[PBEsol] MgHgSn2As4 [I-4]: cell volume V (16 atoms) = 444.8 Å³